[r2SCAN+rVV10] La5PtSe4 (I4/mmm) (remark: metallic, and in good metals electrons carry most of the heat): Wiedemann–Franz estimate of the electron thermal conductivity in r2SCAN at 300 K = 11 W/(m K), B/G = 2.19, longitudinal sound velocity = 4.12 km/s, transverse acoustic velocity = 2.20 km/s, Debye velocity = 2.45 km/s, T_D = 241 K, minimum phonon thermal conductivity = 0.51 W/(m K)
[r2SCAN+rVV10] Ra4Te3Se (Cmmm): electron DOS mass m_de = 0.87 m₀, N_C (300 K) = 2e+19 cm^-3, splitting between the lowest and second-lowest conduction bands = 0.00 eV, effective mass of holes = 0.91 m₀, density of states effective mass of holes = 1.4 m₀, effective density of states in the valence band at 300 K = 4.4e+19 cm^-3
[r2SCAN meta-GGA] Y₂GeO₅ (yttrium oxyorthogermanate) (C2/c), for T = 600 K: frequency at 50% cumulative lattice thermal conductivity for 100 nm grains = 62 1/cm, frequency at 90% cumulative lattice thermal conductivity for 100 nm grains = 275 1/cm
[HSE06 hybrid DFT] MgZn7O8 (Cm), interstitial H: (+1/0) thermodynamic transition level above the valence band edge = 2.77 eV, (+1/0) thermodynamic transition level below the conduction band edge = 0.04 eV